Computed values

Cs3KMn2Cl8 (P-3m1) | r2SCAN+U+rVV10 | n-type DOS effective mass: 0.56 mₑ | effective density of states for electrons at T = 300 K: 1e+19 cm⁻³ | splitting between the lowest CB and the next like-spin CB: 0.37 eV | hole effective mass: 8.2 mₑ | valence band DOS mass: 12 mₑ | hole effective density of states (Nv) at 300 K: 1e+21 cm⁻³
triclinic NaCu(IO3)3 (P-1) | r2SCAN | n-type DOS effective mass: 11 mₑ | effective density of states for electrons at T = 300 K: 8.8e+20 cm⁻³ | splitting between the lowest CB and the next like-spin CB: 1.64 eV | energy separation to the opposite-spin conduction band minimum: 0.31 eV | hole effective mass: 12 mₑ | valence band DOS mass: 7.4 mₑ
orthorhombic Cs2HfSe3 (Cmcm) | r2SCAN+rVV10 | n-type DOS effective mass: 1.5 mₑ | effective density of states for electrons at T = 300 K: 4.7e+19 cm⁻³ | splitting between the lowest and second-lowest conduction bands: 0.79 eV | hole effective mass: 0.55 mₑ | valence band DOS mass: 1.9 mₑ | hole effective density of states (Nv) at 300 K: 6.6e+19 cm⁻³
triclinic C18H17BrO2S (P-1) | r2SCAN+rVV10 | n-type DOS effective mass: 8.3 mₑ | effective density of states for electrons at T = 300 K: 6e+20 cm⁻³ | splitting between the lowest and second-lowest conduction bands: 0.00 eV | hole effective mass: 16 mₑ | valence band DOS mass: 11 mₑ | hole effective density of states (Nv) at 300 K: 9.5e+20 cm⁻³
cubic NaCaAlH6 (F-43m) | r2SCAN | n-type DOS effective mass: 1.2 mₑ | effective density of states for electrons at T = 300 K: 3.2e+19 cm⁻³ | splitting between the lowest and second-lowest conduction bands: 1.50 eV | hole effective mass: 0.60 mₑ | valence band DOS mass: 1.3 mₑ | hole effective density of states (Nv) at 300 K: 3.7e+19 cm⁻³
rhombohedral Rb3Pm3ZrS8 (R-3m) | r2SCAN+rVV10 | n-type DOS effective mass: 0.72 mₑ | effective density of states for electrons at T = 300 K: 1.5e+19 cm⁻³ | splitting between the lowest and second-lowest conduction bands: 0.27 eV | hole effective mass: 0.93 mₑ | valence band DOS mass: 2.1 mₑ | hole effective density of states (Nv) at 300 K: 7.5e+19 cm⁻³
tetragonal SnGeVO6 (P4_2nm) | r2SCAN+U | n-type DOS effective mass: 6.1 mₑ | effective density of states for electrons at T = 300 K: 3.7e+20 cm⁻³ | splitting between the lowest CB and the next like-spin CB: 0.26 eV | hole effective mass: 6.7 mₑ | valence band DOS mass: 13 mₑ | hole effective density of states (Nv) at 300 K: 1.2e+21 cm⁻³
rhombohedral Pb2EuSbO6 (R-3) | r2SCAN | n-type DOS effective mass: 7.5 mₑ | effective density of states for electrons at T = 300 K: 5.2e+20 cm⁻³ | splitting between the lowest CB and the next like-spin CB: 2.70 eV | energy separation to the opposite-spin conduction band minimum: 2.88 eV | hole effective mass: 2.4 mₑ | valence band DOS mass: 7.9 mₑ
Zn2SiO4 (I-42m) | r2SCAN | n-type DOS effective mass: 0.37 mₑ | effective density of states for electrons at T = 300 K: 5.7e+18 cm⁻³ | splitting between the lowest and second-lowest conduction bands: 4.11 eV | hole effective mass: 2.0 mₑ | valence band DOS mass: 3.2 mₑ | hole effective density of states (Nv) at 300 K: 1.4e+20 cm⁻³
rhombohedral CsScTeSe (R3m) | r2SCAN+rVV10 | n-type DOS effective mass: 1.7 mₑ | effective density of states for electrons at T = 300 K: 5.8e+19 cm⁻³ | splitting between the lowest and second-lowest conduction bands: 1.24 eV | hole effective mass: 0.59 mₑ | valence band DOS mass: 2.5 mₑ | hole effective density of states (Nv) at 300 K: 9.7e+19 cm⁻³
orthorhombic CsTiON (Pca2_1) | r2SCAN | n-type DOS effective mass: 3.9 mₑ | effective density of states for electrons at T = 300 K: 2e+20 cm⁻³ | splitting between the lowest and second-lowest conduction bands: 0.31 eV | hole effective mass: 4.4 mₑ | valence band DOS mass: 8.4 mₑ | hole effective density of states (Nv) at 300 K: 6.1e+20 cm⁻³
triclinic C10H13Cl2N3O4 (P-1) | r2SCAN+rVV10 | n-type DOS effective mass: 5.7 mₑ | effective density of states for electrons at T = 300 K: 3.4e+20 cm⁻³ | splitting between the lowest and second-lowest conduction bands: 0.07 eV | hole effective mass: 9.3 mₑ | valence band DOS mass: 10 mₑ | hole effective density of states (Nv) at 300 K: 8e+20 cm⁻³
orthorhombic Sr2AgNpS5 (Cmc2_1) | r2SCAN | n-type DOS effective mass: 13 mₑ | effective density of states for electrons at T = 300 K: 1.2e+21 cm⁻³ | splitting between the lowest CB and the next like-spin CB: 0.05 eV | hole effective mass: 2.8 mₑ | valence band DOS mass: 3.2 mₑ | hole effective density of states (Nv) at 300 K: 1.4e+20 cm⁻³
MgV8(PO4)12 (P1) | r2SCAN+U | n-type DOS effective mass: 8.3 mₑ | effective density of states for electrons at T = 300 K: 6e+20 cm⁻³ | splitting between the lowest CB and the next like-spin CB: 0.00 eV | energy separation to the opposite-spin conduction band minimum: 0.14 eV | hole effective mass: 22 mₑ | valence band DOS mass: 5.8 mₑ
orthorhombic La2WN4 (Fddd) | r2SCAN | n-type DOS effective mass: 0.49 mₑ | effective density of states for electrons at T = 300 K: 8.6e+18 cm⁻³ | splitting between the lowest and second-lowest conduction bands: 1.08 eV | hole effective mass: 1.6 mₑ | valence band DOS mass: 2.8 mₑ | hole effective density of states (Nv) at 300 K: 1.2e+20 cm⁻³
orthorhombic CsPdAlF6 (Pnma) | r2SCAN | n-type DOS effective mass: 31 mₑ | effective density of states for electrons at T = 300 K: 4.4e+21 cm⁻³ | splitting between the lowest CB and the next like-spin CB: 0.00 eV | hole effective mass: 7.5 mₑ | valence band DOS mass: 14 mₑ | hole effective density of states (Nv) at 300 K: 1.3e+21 cm⁻³
orthorhombic ordered Mg0.75Hg0.25O (Pmn2_1) | r2SCAN | n-type DOS effective mass: 0.33 mₑ | effective density of states for electrons at T = 300 K: 4.8e+18 cm⁻³ | splitting between the lowest and second-lowest conduction bands: 2.14 eV | hole effective mass: 2.0 mₑ | valence band DOS mass: 7.4 mₑ | hole effective density of states (Nv) at 300 K: 5e+20 cm⁻³
trigonal KInZrF6 (P-31c) | r2SCAN | n-type DOS effective mass: 1.1 mₑ | effective density of states for electrons at T = 300 K: 3.1e+19 cm⁻³ | splitting between the lowest and second-lowest conduction bands: 1.13 eV | hole effective mass: 2.0 mₑ | valence band DOS mass: 2.1 mₑ | hole effective density of states (Nv) at 300 K: 7.7e+19 cm⁻³
K2Ce2S5 (Cmce) | r2SCAN+rVV10 | n-type DOS effective mass: 12 mₑ | effective density of states for electrons at T = 300 K: 1.1e+21 cm⁻³ | splitting between the lowest and second-lowest conduction bands: 0.00 eV | hole effective mass: 1.6 mₑ | valence band DOS mass: 4.4 mₑ | hole effective density of states (Nv) at 300 K: 2.3e+20 cm⁻³
rhombohedral Rb2K2HgBi2 (R-3m) | r2SCAN+rVV10 | n-type DOS effective mass: 0.22 mₑ | effective density of states for electrons at T = 300 K: 2.6e+18 cm⁻³ | splitting between the lowest and second-lowest conduction bands: 1.53 eV | hole effective mass: 2.0 mₑ | valence band DOS mass: 5.2 mₑ | hole effective density of states (Nv) at 300 K: 3e+20 cm⁻³
trigonal LiTlRuCl6 (P312) | r2SCAN+rVV10 | n-type DOS effective mass: 24 mₑ | effective density of states for electrons at T = 300 K: 2.9e+21 cm⁻³ | splitting between the lowest CB and the next like-spin CB: 0.00 eV | hole effective mass: 16 mₑ | valence band DOS mass: 11 mₑ | hole effective density of states (Nv) at 300 K: 8.7e+20 cm⁻³
trigonal Rb3NaPu2O9 (P-3m1) | r2SCAN | n-type DOS effective mass: 7.8 mₑ | effective density of states for electrons at T = 300 K: 5.5e+20 cm⁻³ | splitting between the lowest CB and the next like-spin CB: 0.00 eV | hole effective mass: 3.8 mₑ | valence band DOS mass: 8.7 mₑ | hole effective density of states (Nv) at 300 K: 6.4e+20 cm⁻³
tetragonal Cs4PtTe (P4/mmm) | r2SCAN | n-type DOS effective mass: 0.45 mₑ | effective density of states for electrons at T = 300 K: 7.7e+18 cm⁻³ | splitting between the lowest and second-lowest conduction bands: 1.00 eV | hole effective mass: 9.6 mₑ | valence band DOS mass: 14 mₑ | hole effective density of states (Nv) at 300 K: 1.3e+21 cm⁻³
monoclinic C14H18Cl2N2O2Pd (P2_1/c) | r2SCAN+rVV10 | n-type DOS effective mass: 6.4 mₑ | effective density of states for electrons at T = 300 K: 4.1e+20 cm⁻³ | splitting between the lowest and second-lowest conduction bands: 0.00 eV | hole effective mass: 6.3 mₑ | valence band DOS mass: 6.8 mₑ | hole effective density of states (Nv) at 300 K: 4.5e+20 cm⁻³